Na2FePdO4 in P2/m by r2SCAN+U -> energy above hull 66 meV/atom, states at Fermi level 0.04 per eV per atom, unenhanced Sommerfeld coefficient 0.72 mJ/(mol K²), density 5.15 g/cm³
CuPdO2 in Pmmm by r2SCAN meta-GGA -> energy above hull 47 meV/atom, cohesive energy 4.08 eV/atom, states at Fermi level 0.28 per eV per atom, unenhanced Sommerfeld coefficient 2.64 mJ/(mol K²), density 7.19 g/cm³
ZrTi2Ni9 in R-3m by r2SCAN meta-GGA -> energy above hull 21 meV/atom, cohesive energy 5.18 eV/atom, states at Fermi level 0.23 per eV per atom, unenhanced Sommerfeld coefficient 6.4 mJ/(mol K²), density 8.34 g/cm³
SrLa2Si6 in P6/mmm by r2SCAN meta-GGA -> energy above hull 50 meV/atom, cohesive energy 4.75 eV/atom, states at Fermi level 0.60 per eV per atom, unenhanced Sommerfeld coefficient 12.69 mJ/(mol K²), density 4.48 g/cm³
GaNbS2 in P-6m2 by r2SCAN meta-GGA -> energy above hull 133 meV/atom, cohesive energy 4.71 eV/atom, states at Fermi level 0.11 per eV per atom, unenhanced Sommerfeld coefficient 1.00 mJ/(mol K²), density 5.08 g/cm³
NiCoMnSe3 in P2_1/m by r2SCAN+rVV10 -> energy above hull 109 meV/atom, cohesive energy 4.01 eV/atom, states at Fermi level 0.37 per eV per atom, unenhanced Sommerfeld coefficient 5.22 mJ/(mol K²), density 5.96 g/cm³
Sc3CP in Cmcm by r2SCAN meta-GGA -> energy above hull 0.0 meV/atom, cohesive energy 5.67 eV/atom, states at Fermi level 0.52 per eV per atom, unenhanced Sommerfeld coefficient 6.15 mJ/(mol K²), density 3.55 g/cm³
Hf2Au8Al in Immm by r2SCAN meta-GGA -> energy above hull 57 meV/atom, cohesive energy 4.37 eV/atom, states at Fermi level 0.28 per eV per atom, unenhanced Sommerfeld coefficient 7.3 mJ/(mol K²), density 16.39 g/cm³, formation energy with spin-orbit coupling -0.423 eV/atom
TlAg2TeBr8 in P2/m by r2SCAN+rVV10 -> energy above hull 63 meV/atom, cohesive energy 2.36 eV/atom, states at Fermi level 0.16 per eV per atom, unenhanced Sommerfeld coefficient 4.4 mJ/(mol K²), density 5.33 g/cm³, formation energy with spin-orbit coupling -0.421 eV/atom
ScPt5Zn4 in P4/mmm by r2SCAN meta-GGA -> energy above hull 55 meV/atom, cohesive energy 4.59 eV/atom, states at Fermi level 0.30 per eV per atom, unenhanced Sommerfeld coefficient 7.1 mJ/(mol K²), density 14.45 g/cm³, formation energy with spin-orbit coupling -0.723 eV/atom
CeRu2SiC in Cmcm by r2SCAN meta-GGA -> energy above hull 0.0 meV/atom, cohesive energy 6.41 eV/atom, states at Fermi level 0.63 per eV per atom, unenhanced Sommerfeld coefficient 7.40 mJ/(mol K²), density 8.19 g/cm³
Ca3Rh6Si5 in Pmmn by r2SCAN meta-GGA -> energy above hull 69 meV/atom, cohesive energy 5.37 eV/atom, states at Fermi level 0.32 per eV per atom, unenhanced Sommerfeld coefficient 10.5 mJ/(mol K²), density 6.11 g/cm³
ordered Rh2As0.8P0.2 in R-3m by r2SCAN meta-GGA -> energy above hull 5 meV/atom, cohesive energy 5.20 eV/atom, states at Fermi level 0.34 per eV per atom, unenhanced Sommerfeld coefficient 2.43 mJ/(mol K²), density 9.98 g/cm³
Rh2FeGa in P4/mmm by r2SCAN meta-GGA -> energy above hull 40 meV/atom, cohesive energy 5.10 eV/atom, states at Fermi level 0.44 per eV per atom, unenhanced Sommerfeld coefficient 4.16 mJ/(mol K²), density 10.24 g/cm³
ScTi3Ga3 in P6_3/m by r2SCAN meta-GGA -> energy above hull 112 meV/atom, cohesive energy 4.25 eV/atom, states at Fermi level 0.48 per eV per atom, unenhanced Sommerfeld coefficient 7.91 mJ/(mol K²), density 5.61 g/cm³
CaPdGe in P-62m by r2SCAN meta-GGA -> energy above hull 121 meV/atom, cohesive energy 4.07 eV/atom, states at Fermi level 0.39 per eV per atom, unenhanced Sommerfeld coefficient 2.76 mJ/(mol K²), density 6.19 g/cm³